DFT results

Cl6Cs2SnZn (space group Fm-3m, #225); HSE06; calculated minimum direct band gap 3.49 eV; calculated band gap with SOC 2.65 eV; calculated SOC-corrected minimum direct gap 3.47 eV
stannite-type Cu2FeGeSe4, at a temperature of 300 K; r2SCAN; intragranular κ_lat along the a axis (grain size 100 nm) 3.2 W/mK; lattice thermal conductivity along the b axis within a single 100 nm grain 3.2 W/mK; c-axis κ_ph within one 100 nm crystallite 2.6 W/mK
Ta3WMo (space group C2/m), (010) surface, 9.1 Å film; SevenNet-0 (machine-learned potential); γ_surf 2.65 J/m²
F2H2MgRb2 (space group I4/mmm, #139); r2SCAN with spin–orbit coupling; r²SCAN bandgap including SOC 3.97 eV
SrBiO2Br (space group Cmcm), Bi on Sr's site; r2SCAN with HSE06 band edges (remark: further charges may be stable); unpaired electron number in the q = +1 state 0.00; unpaired electron number in the q = 0 state 1
Ba4Ag2Zn (space group I4/mmm); r2SCAN; interband part of Im ε(ω) at a photon energy of 0.5 eV 44; interband part of Im ε(ω) at a photon energy of 0.75 eV 34; interband part of Im ε(ω) at a photon energy of 1 eV 15; interband part of Im ε(ω) at a photon energy of 1.25 eV 12; interband part of Im ε(ω) at a photon energy of 1.5 eV 9.4; interband part of Im ε(ω) at a photon energy of 2 eV 4.9
BiO10V5 (space group C2/m, #12); HSE06; magnitude of the largest V magnetic moment within atomic spheres 1.45 Bohr magnetons
BiCs2S4Sb (space group R3m, #160), superlattice with a 1 + 1 repeat; PET-OMAD-S (machine-learned potential); C44 20.17 GPa; Poisson's ratio (Hill) 0.288; longitudinal acoustic velocity (polycrystalline average) 3.501 km s⁻¹; transverse elastic wave velocity in the polycrystal 1.911 km s⁻¹; elastic Debye temperature θ_D 206.7 K
HfTaO3N (space group P21); r2SCAN; K_0 241 GPa
a-SnAsSbSe (atomic ratio Sn:As:Sb:Se = 15:50:5:30); r2SCAN+rVV10 (remark: a learned potential made the glass; this method failed its lab check; its conductivities tend to be low); thermal conductivity (Allen-Feldman, 300 K) 0.175 W/mK; 300 K thermal diffusivity 0.120 mm²/s
AgBa2In4Zn3 (space group P-4m2, #115); r2SCAN; volume-normalized absorption cross section of a small nanosphere in water (400–700 nm) 19 μm²/μm³; volume-normalized absorption cross section of a small nanosphere in water (700–1350 nm) 6.0 μm²/μm³
CdMg2Y3 (space group P-3m1, #164); r2SCAN; total magnetic moment per atom 0.00 Bohr magnetons per atom